{"formula": "Hf gate electrode on a-Al2O3", "xc": "DFT-r2SCAN", "remark": "a learned potential made the glass", "Φ_m of the separated electrode [eV]": 3.461, "ideal work of separation with unrelaxed surfaces [J/m^2]": 3.573}
{"formula": "MoZr gate electrode on a-ZrO2", "xc": "DFT-r2SCAN", "remark": "a learned potential made the glass", "Φ_m of the separated electrode [eV]": 3.55, "ideal work of separation with unrelaxed surfaces [J/m^2]": 3.72}
{"formula": "largely disordered MgNi gate electrode on a-HfO2, interfacial oxygen 2 nm⁻²", "xc": "DFT-r2SCAN", "remark": "a learned potential made the glass", "Φ_m of the separated electrode [eV]": 3.786, "ideal work of separation with unrelaxed surfaces [J/m^2]": 3.693}
{"formula": "Ir3Pb on amorphous Al2O3", "xc": "DFT-r2SCAN", "remark": "a learned potential made the glass", "Φ_m of the separated electrode [eV]": 4.133, "ideal work of separation with unrelaxed surfaces [J/m^2]": 0.457}
{"formula": "largely disordered Pb on amorphous ZrO2", "xc": "DFT-r2SCAN", "remark": "a learned potential made the glass", "Φ_m of the separated electrode [eV]": 3.787, "ideal work of separation with unrelaxed surfaces [J/m^2]": 0.267}
{"formula": "AlMo gate electrode on a-HfSiO4", "xc": "DFT-r2SCAN", "remark": "a learned potential made the glass", "Φ_m of the separated electrode [eV]": 4.22, "ideal work of separation with unrelaxed surfaces [J/m^2]": 1.13}
{"formula": "largely disordered AgZr gate electrode on a-ZrO2, interfacial oxygen 4.5 nm⁻²", "xc": "DFT-r2SCAN", "remark": "a learned potential made the glass", "Φ_m of the separated electrode [eV]": 4.050}
{"formula": "largely disordered AlPt on amorphous Al2O3 with 4.5 O/nm² between them", "xc": "DFT-r2SCAN", "remark": "a learned potential made the glass", "Φ_m of the separated electrode [eV]": 5.010}
{"formula": "W3Lu gate electrode on a-ZrO2", "xc": "DFT-r2SCAN", "remark": "a learned potential made the glass", "Φ_m of the separated electrode [eV]": 3.202, "ideal work of separation with unrelaxed surfaces [J/m^2]": 3.924}
{"formula": "AgNi gate electrode on a-HfO2", "xc": "DFT-r2SCAN", "remark": "a learned potential made the glass", "Φ_m of the separated electrode [eV]": 4.243, "ideal work of separation with unrelaxed surfaces [J/m^2]": 0.786}
{"formula": "Pt3Y gate electrode on a-HfSiO4", "xc": "DFT-r2SCAN", "remark": "a learned potential made the glass", "Φ_m of the separated electrode [eV]": 3.389, "ideal work of separation with unrelaxed surfaces [J/m^2]": 1.606}
{"formula": "Re3Bi gate electrode on a-ZrO2", "xc": "DFT-r2SCAN", "remark": "a learned potential made the glass", "Φ_m of the separated electrode [eV]": 4.089, "ideal work of separation with unrelaxed surfaces [J/m^2]": 0.190}